Simulation summary

Compound	Space group	Method	Result
MgPdPt<sub>2</sub>	P4/mmm	DFT (r2SCAN)	bare intraband plasma frequency ħω_p 6.32 eV; smallest principal Drude plasma energy ħω_p 6.06 eV; plasmonic figure of merit −ε′/ε″ at 633 nm 0.49; solar absorptivity of the opaque material 30 %; visible light transmission (VLT) through a 10 nm film 22 %; interband ε<sub>2</sub> averaged over 800–2500 nm 36
Nb3As2	P4/m	DFT (r2SCAN)	bare intraband plasma frequency ħω_p 2.78 eV; smallest principal Drude plasma energy ħω_p 2.48 eV; energy of the lowest plasmon mode 20.71 eV; plasmonic figure of merit −ε′/ε″ at 633 nm 0.00; solar absorptivity of the opaque material 42 %; visible light transmission (VLT) through a 10 nm film 23 %
LaTaNbRu<sub>2</sub>	I-4m2	DFT (r2SCAN)	bare intraband plasma frequency ħω_p 3.60 eV; smallest principal Drude plasma energy ħω_p 3.02 eV; energy of the lowest plasmon mode 13.19 eV; solar absorptivity of the opaque material 45 %; visible light transmission (VLT) through a 10 nm film 21 %; bandwidth of hyperbolic dispersion 0.00 eV
Mo<sub>2</sub>Fe<sub>3</sub>B<sub>2</sub>	Cmmm	DFT (r2SCAN)	bare intraband plasma frequency ħω_p 4.37 eV; smallest principal Drude plasma energy ħω_p 3.59 eV; energy of the lowest plasmon mode 9.16 eV; solar absorptivity of the opaque material 41 %; visible light transmission (VLT) through a 10 nm film 18 %; bandwidth of hyperbolic dispersion 0.00 eV
RhZnGa	C2/m	DFT (r2SCAN)	bare intraband plasma frequency ħω_p 5.29 eV; smallest principal Drude plasma energy ħω_p 4.44 eV; energy of the lowest plasmon mode 16.96 eV; plasmonic figure of merit −ε′/ε″ at 633 nm 0.01; solar absorptivity of the opaque material 42 %; visible light transmission (VLT) through a 10 nm film 30 %
Ca<sub>5</sub>Si<sub>4</sub>	C2/m	DFT (r2SCAN)	bare intraband plasma frequency ħω_p 1.70 eV; smallest principal Drude plasma energy ħω_p 1.06 eV; energy of the lowest plasmon mode 13.22 eV; solar absorptivity of the opaque material 59 %; visible light transmission (VLT) through a 10 nm film 26 %; bandwidth of hyperbolic dispersion 0.00 eV
MgNiRhGe	F-43m	DFT (r2SCAN)	bare intraband plasma frequency ħω_p 5.65 eV; energy of the lowest plasmon mode 18.10 eV; solar absorptivity of the opaque material 44 %; visible light transmission (VLT) through a 10 nm film 35 %; interband ε<sub>2</sub> averaged over 800–2500 nm 15
Ir<sub>2</sub>TaAl	P4/mmm	DFT (r2SCAN)	bare intraband plasma frequency ħω_p 6.79 eV; smallest principal Drude plasma energy ħω_p 6.74 eV; solar absorptivity of the opaque material 44 %; visible light transmission (VLT) through a 10 nm film 24 %; bandwidth of hyperbolic dispersion 0.00 eV; interband ε<sub>2</sub> averaged over 800–2500 nm 5.2
LaAu<sub>9</sub>Zn<sub>3</sub>	C2/m	DFT (r2SCAN)	bare intraband plasma frequency ħω_p 4.90 eV; smallest principal Drude plasma energy ħω_p 4.61 eV; plasmonic figure of merit −ε′/ε″ at 633 nm 0.93; solar absorptivity of the opaque material 29 %; visible light transmission (VLT) through a 10 nm film 30 %; bandwidth of hyperbolic dispersion 0.00 eV
BaAu<sub>4</sub>Al<sub>4</sub>	I4/m	DFT (r2SCAN)	bare intraband plasma frequency ħω_p 2.91 eV; smallest principal Drude plasma energy ħω_p 2.66 eV; energy of the lowest plasmon mode 10.01 eV; plasmonic figure of merit −ε′/ε″ at 633 nm 0.06; solar absorptivity of the opaque material 42 %; visible light transmission (VLT) through a 10 nm film 18 %
Nb<sub>3</sub>WRe	Cmcm	DFT (r2SCAN)	bare intraband plasma frequency ħω_p 6.17 eV; smallest principal Drude plasma energy ħω_p 4.97 eV; energy of the lowest plasmon mode 14.20 eV; plasmonic figure of merit −ε′/ε″ at 633 nm 0.09; solar absorptivity of the opaque material 35 %; visible light transmission (VLT) through a 10 nm film 16 %
PtAsTe4	C2/m	r2SCAN+rVV10	bare intraband plasma frequency ħω_p 5.78 eV; smallest principal Drude plasma energy ħω_p 4.80 eV; energy of the lowest plasmon mode 18.48 eV; plasmonic figure of merit −ε′/ε″ at 633 nm 0.70; solar absorptivity of the opaque material 28 %; visible light transmission (VLT) through a 10 nm film 18 %
Mg<sub>2</sub>Zn<sub>4</sub>Ga<sub>5</sub>	Immm	DFT (r2SCAN)	bare intraband plasma frequency ħω_p 7.55 eV; smallest principal Drude plasma energy ħω_p 6.57 eV; energy of the lowest plasmon mode 13.26 eV; plasmonic figure of merit −ε′/ε″ at 633 nm 1.3; solar absorptivity of the opaque material 15 %; visible light transmission (VLT) through a 10 nm film 11 %
Mg<sub>2</sub>Cu<sub>2</sub>Ga<sub>3</sub>	C2/m	DFT (r2SCAN)	bare intraband plasma frequency ħω_p 6.85 eV; smallest principal Drude plasma energy ħω_p 6.54 eV; energy of the lowest plasmon mode 13.99 eV; plasmonic figure of merit −ε′/ε″ at 633 nm 0.48; solar absorptivity of the opaque material 28 %; visible light transmission (VLT) through a 10 nm film 16 %
Ba<sub>2</sub>InTiO<sub>6</sub>	Fm-3m	DFT (r2SCAN)	bare intraband plasma frequency ħω_p 1.88 eV; energy of the lowest plasmon mode 1.24 eV; width of the transparency window above the plasmon 2.81 eV; solar absorptivity of the opaque material 79 %; visible light transmission (VLT) through a 10 nm film 95 %; interband ε<sub>2</sub> averaged over 800–2500 nm 1.4
Mg3In4Bi5	C2/m	r2SCAN+rVV10	bare intraband plasma frequency ħω_p 3.74 eV; smallest principal Drude plasma energy ħω_p 3.17 eV; energy of the lowest plasmon mode 12.08 eV; plasmonic figure of merit −ε′/ε″ at 633 nm 0.29; solar absorptivity of the opaque material 33 %; visible light transmission (VLT) through a 10 nm film 15 %
YRh	Cmcm	DFT (r2SCAN)	bare intraband plasma frequency ħω_p 2.24 eV; smallest principal Drude plasma energy ħω_p 1.80 eV; energy of the lowest plasmon mode 10.17 eV; plasmonic figure of merit −ε′/ε″ at 633 nm 0.02; solar absorptivity of the opaque material 41 %; visible light transmission (VLT) through a 10 nm film 18 %
Sr3Cu2Sn4	C2/m	DFT (r2SCAN)	bare intraband plasma frequency ħω_p 3.17 eV; smallest principal Drude plasma energy ħω_p 1.93 eV; energy of the lowest plasmon mode 11.56 eV; solar absorptivity of the opaque material 55 %; visible light transmission (VLT) through a 10 nm film 32 %; bandwidth of hyperbolic dispersion 0.08 eV
Ni<sub>5</sub>InSe	P4/mmm	DFT (r2SCAN)	bare intraband plasma frequency ħω_p 3.01 eV; smallest principal Drude plasma energy ħω_p 2.93 eV; energy of the lowest plasmon mode 15.67 eV; plasmonic figure of merit −ε′/ε″ at 633 nm 0.59; solar absorptivity of the opaque material 37 %; visible light transmission (VLT) through a 10 nm film 30 %
ScPt<sub>6</sub>Cu<sub>5</sub>	P2/m	DFT (r2SCAN)	bare intraband plasma frequency ħω_p 5.11 eV; smallest principal Drude plasma energy ħω_p 4.54 eV; plasmonic figure of merit −ε′/ε″ at 633 nm 0.42; solar absorptivity of the opaque material 34 %; visible light transmission (VLT) through a 10 nm film 26 %; bandwidth of hyperbolic dispersion 0.00 eV
Ru<sub>2</sub>AuGa<sub>3</sub>	P4/mmm	DFT (r2SCAN)	bare intraband plasma frequency ħω_p 5.15 eV; smallest principal Drude plasma energy ħω_p 4.03 eV; energy of the lowest plasmon mode 18.89 eV; solar absorptivity of the opaque material 45 %; visible light transmission (VLT) through a 10 nm film 28 %; bandwidth of hyperbolic dispersion 0.00 eV
Ti<sub>3</sub>Zn<sub>4</sub>	R-3	DFT (r2SCAN)	bare intraband plasma frequency ħω_p 2.18 eV; smallest principal Drude plasma energy ħω_p 2.02 eV; energy of the lowest plasmon mode 15.21 eV; solar absorptivity of the opaque material 45 %; visible light transmission (VLT) through a 10 nm film 23 %; bandwidth of hyperbolic dispersion 0.00 eV
NaCl-type PrBi	-	r2SCAN+rVV10	bare intraband plasma frequency ħω_p 2.24 eV; energy of the lowest plasmon mode 12.36 eV; solar absorptivity of the opaque material 58 %; visible light transmission (VLT) through a 10 nm film 33 %; interband ε<sub>2</sub> averaged over 800–2500 nm 13
Ti3Te4Se2	P3m1	r2SCAN+rVV10	bare intraband plasma frequency ħω_p 2.28 eV; smallest principal Drude plasma energy ħω_p 0.44 eV; energy of the lowest plasmon mode 6.32 eV; solar absorptivity of the opaque material 56 %; visible light transmission (VLT) through a 10 nm film 45 %; bandwidth of hyperbolic dispersion 0.06 eV